DFT results

## NiGe (P213)
DFT-LDA results
remark: doubtful: it includes the strain energy of another functional's geometry
enthalpy of formation: -0.23 eV per atom

## Pb2NbO2(SeO3)2Cl (P21)
r²SCANh results
a: 8.659 Å
lattice parameter b: 5.418 Å
c: 10.787 Å
lattice parameter β: 112.42 degrees

## ordered In0.875Al0.125Sb (F-43m)
r2SCAN meta-GGA results
dE_g/dT due to thermal expansion at 300 K: -0.11 meV/K
lattice expansion contribution to the zero-point renormalization of the band gap: -19 meV
thermal expansion contribution to the band gap renormalization at 300 K (including zero-point expansion): -39 meV

## Ca2Pd4AuGa3 (P-4m2)
r2SCAN meta-GGA results
ρ: 8.00 g cm⁻³

## W2O4(PO4) (P212121)
r²SCAN+U results
net magnetic moment μ: 0.09 μB per atom

## Be2Si2P3As (P1), P1 order with 58% unlike pairs
optB86b-vdW results
remark: doubtful: it includes the strain energy of another functional's geometry
energy relative to the ordered C2 structure: 38.44 meV atom⁻¹

## VMnSi4 (C2/m)
r2SCAN meta-GGA results
Drude plasma energy ħΩ_p: 3.03 eV
root-mean-square Fermi velocity: 3.69 ×10⁵ m/s
interconnect figure of merit ρλ: 20.5 ×10⁻¹⁶ Ω m²
minimum unscreened plasma frequency: 2.53 eV
largest principal value of ω_p: 3.61 eV
product of bulk resistivity and mean free path (ρ_0λ) along the optimal axis: 15.3 ×10⁻¹⁶ Ω m²

## Cd4SSe3 (C2/m), (010) surface, 5.9 Å film
r2SCAN meta-GGA results
E_vac − E_F: 5.02 eV

## K3Sc2SbTe6 (C2/m)
r²SCAN+rVV10 shifted to the HSE06 gap results
computed optical absorption onset relative to E_g: 0.16 eV
threshold energy for direct absorption of 10 per micrometer: 2.30 eV
α_dir(589 nm): 0.00 per μm
maximum theoretical PV efficiency for a 0.5-micrometer-thick absorber (direct absorption only): 15.3 %

## NbSe2Br2 (C2/m), sheet, 1-layer
rVV10 results
cleavage energy: 0.31 J/m²

## YSi3N5 (P212121), Si self-interstitial, optimal growth conditions for forming the defect
r²SCAN with HSE06 band edges results
formation energy (charge +4, Fermi level at VBM): -4.85 eV
formation energy (charge +3, Fermi level at VBM): -2.76 eV
formation energy (charge +2, Fermi level at VBM): -1.14 eV
formation energy (charge +1, Fermi level at VBM): 1.38 eV
formation energy (charge 0, Fermi level at VBM): 4.59 eV
formation energy (charge -1, Fermi level at VBM): 9.23 eV

## ordered LaTe2Se0.5S0.5 (Amm2)
r²SCAN+rVV10 results
vibrational free energy at 50 K: 21 meV atom⁻¹
vibrational free energy at 100 K: 14 meV atom⁻¹
vibrational free energy at 200 K: -12 meV atom⁻¹
vibrational free energy at 298 K: -50 meV atom⁻¹
vibrational free energy at 600 K: -211 meV atom⁻¹
vibrational free energy at 1000 K: -485 meV atom⁻¹